Formula	Functional	Remark	Refractive index at 633 nm
Sn0.75Al0.25O1.88 glass	r2SCAN with HSE06's shift	a learned potential made the glass	1.998